Simulation summary

Crystal; Symmetry; Method; Result
ScRuGa2; Fm-3m; GGA-PBE; unit cell volume (Z = 4) 251.3 Å³
Fe3Pd; Fm-3m; r2SCAN meta-GGA; "unit cell volume (16 atoms) 206.2 Å³; volume per atom 12.89 Å³"
Al4PAs3; I-42m; GFN1-xTB (tight binding); "unit cell volume 344.8 Å³; number of formula units Z 2"
B2 PdIn; -; GGA-PBE; "unit cell volume (Z = 1) 36.12 Å³; volume per atom 18.06 Å³"
CsGeSbCl6; P312; DFT-LDA; "unit cell volume 296.3 Å³; number of formula units Z 1; volume per atom 32.92 Å³"
Pd3Ni4; R3m; GGA-PBEsol; "unit cell volume (hexagonal axes, Z = 3) 260.6 Å³; volume per atom 12.41 Å³"
BeCN2; Pmma; r2SCAN meta-GGA; unit cell volume (8 atoms) 75.76 Å³
Ga4B2PSb5; P3m1; HSE06 hybrid DFT; "unit cell volume 282.7 Å³; number of atoms in the cell 12"
LiAgTa2O6; R32; MACE-MPA-0 (machine-learned potential); unit cell volume (hexagonal axes, Z = 3) 354.0 Å³
delafossite CuAlO2; R-3m; SevenNet-0 (machine-learned potential); unit cell volume (hexagonal axes, Z = 3) 122.7 Å³
Ge5Si3; R3m; GFN1-xTB (tight binding); "unit cell volume (hexagonal axes) 1121 Å³; number of atoms in the cell 48"
ordered PtSe1.5Te0.5; C2/m; rev-vdW-DF2; "unit cell volume 519.4 Å³; number of atoms in the cell 24"